Ca6SnPbNF (space group F-43m) was studied in PBEsol, where its transverse wave speed c_T in a polycrystalline solid equals 3.041 km s⁻¹ and its elastic-constant Debye temperature T_D equals 350.6 K.

Within r2SCAN+rVV10 with HSE06 band edges, the P4/nmm CaHCl (001)/Fm-3m PbTe (100) interface is found to have a VBO (CaHCl − PbTe) of -2.49 eV and a CBO (CaHCl − PbTe) of 2.05 eV.

A sheet of Sn2S3Se (space group C2/m) (1 layer) was studied in PET-MAD-S 1.6+D3(BJ) (machine-learned potential), where its cleaving energy equals 0.3 J/m^2.

Within r2SCAN with HSE06 band edges, Sr on the Y site in monoclinic Sr6Y2Al4O15 (space group C2) (at the chemical potential limit most favorable to the defect) (remark: further charges may be stable) is found to have a formation energy with the Fermi level at midgap of 0.01 eV.

A Li-on-Mg substitution in zincblende MgS was studied in r2SCAN with HSE06 band edges, where its ZPL position for electron capture by a center of charge 0 equals 3.05 eV, its relaxation energy for electron capture in charge state 0 equals 0.88 eV, its average phonon energy for electron capture in charge state 0 equals 32 meV, its HR factor S, lower limit (e⁻ capture, charge state 0) equals 27.2, its classical barrier for electron capture by multiphonon emission at a center of charge 0 equals 1.34 eV and its PL peak position for radiative electron capture by the 0 charge state equals 2.17 eV.

tetragonal Fe3Cu4Ga (space group P4/mmm) (lattice parameters set to Fe3Co4Ga values) was studied in PBEsol+DMFT, where its maximum long-time d-shell magnetic moment in the paramagnetic phase equals 2.256 μB and its max. instantaneous d moment equals 2.564 μB.

Within r2SCAN, hexagonal Sr3Te2O9 (space group P63/mmc) is found to have a formation energy relative to the convex hull of 62 meV/atom, a cohesive energy of the solid of 4.65 eV atom⁻¹, a ρ_calc of 5.67 g/cm^3 and a formation enthalpy with spin-orbit coupling of -2.104 eV atom⁻¹.

Within HSE06, a C-on-N substitution in monoclinic Zn2GeSiN4 (space group P21) (at (0.44, 0.87, 0.39), Wyckoff 2a) is found to have an E(0/-) - E_VBM of 1.64 eV and an E_CBM - E(0/-) of 2.52 eV.

orthorhombic GaOF (space group Pmmn) was studied in r2SCAN+rVV10, where its formation energy equals -2.4 eV atom⁻¹.

Ni2VTeSe2 (space group P21/m) was studied in r2SCAN+rVV10, where its ⟨q_Bader⟩(Ni) equals 0.06 e, its ⟨q_Bader⟩(V) equals 1.27 e, its ⟨q_Bader⟩(Te) equals -0.23 e and its ⟨q_Bader⟩(Se) equals -0.58 e.

Within PBEsol, hexagonal Sc3SeS2(20-21) surface (space group P63/mmc) is found to have a surface energy σ of 0.9 J/m^2.

Within r2SCAN+rVV10, zincblende AlSb(110) surface (outermost layer AlSb, subsurface AlSb) is found to have a calculated surface gap of 0.90 eV.

Within r2SCAN + spin-orbit coupling, tetragonal TiNi4P2 (space group P42/mnm) is found to have an orbital moment of Ni for c-axis magnetisation of 0.003 μB, a titanium orbital moment m_orb for S ∥ a of 0.000 μB and a nickel orbital moment m_orb for S ∥ a of 0.006 μB.

orthorhombic SrMgSn (space group Pnma) was studied in HSE06, where its calculated energy gap including spin-orbit interaction equals 0.00 eV.

cubic Ba2RuCoO6 (space group Fm-3m) was studied in MVS (remark: doubtful), where its power reflection coefficient at 589 nm equals 21.41 %, its 589 nm refractive index equals 2.198, its k at 589 nm equals 0.980, its 193 nm refractive index equals 1.367 and its k at 193 nm equals 0.506.

Mobile electrons in triclinic Tl2SiSe3 (space group P-1) was studied in r2SCAN + spin-orbit coupling, where its S (300 K, doping 1e+18 cm⁻³) equals -557 μV K⁻¹, its S (300 K, doping 1e+19 cm⁻³) equals -362 μV K⁻¹, its S (300 K, doping 1e+20 cm⁻³) equals -190 μV K⁻¹ and its S (300 K, doping 1e+21 cm⁻³) equals -62 μV K⁻¹.

Within r2SCAN+U, monoclinic LaNiTeO6 (space group C2) (T/K = 300) is found to have a frequency at which the normalised accumulated lattice thermal conductivity reaches 50% of 64 cm-1 and a frequency at which the normalised accumulated lattice thermal conductivity reaches 90% of 189 cm-1.

Within r2SCAN+U+rVV10, hexagonal Rb3Mo2Cl9 (space group P63/mmc) is found to have a conduction-band density-of-states effective mass of 4.3 m_0, an effective density of states for electrons at T = 300 K of 2.2e+20 cm^-3, a spacing of the two lowest conduction bands in the spin channel of the CBM of 0.00 eV, a hole mass of 4.7 m_0, a m_h* (DOS) of 7.5 m_0 and a N_v at 300 K of 5.1e+20 cm^-3.

Within r2SCAN, orthorhombic Sr2CuGa3 (space group Fmmm) is found to have an average volume per atom of 25 Å³ per atom.

Within r2SCAN, rhombohedral ordered ScSe0.5S0.5 (space group R3m) is found to have a ρ_calc of 4.39 g/cm^3, an energy relative to the most stable decomposition products of 39 meV/atom, a cohesive energy of the solid of 5.36 eV atom⁻¹ and a N(E_F) of 0.14 per eV per atom.

orthorhombic ordered ZrSe0.5S1.5 (space group Pmn21) was studied in r2SCAN+rVV10, where its bulk-to-shear modulus ratio equals 1.66, its longitudinal sound velocity v_L equals 3.94 km s⁻¹, its transverse acoustic velocity equals 2.28 km s⁻¹, its average acoustic velocity equals 2.53 km s⁻¹, its Debye temperature equals 261 K and its amorphous limit of the lattice thermal conductivity equals 0.57 W/mK.

Cu3Ag (space group P4/mmm) was studied in r2SCAN, where its worst-axis resistivity scaling figure of merit ρ_0 × λ equals 8.38 ×10⁻¹⁶ Ω m².

tetragonal HfCuSn2 (space group P4/nmm) was studied in r2SCAN, where its NN Cu–Sn separation equals 2.62 angstrom, its shortest Sn–Sn bond length equals 2.94 angstrom and its NN Hf–Sn separation equals 3.01 angstrom.

Within r2SCAN, MnAu8Ga2 (space group C2/m) is found to have a magnetic moment of 0.0 μB/atom.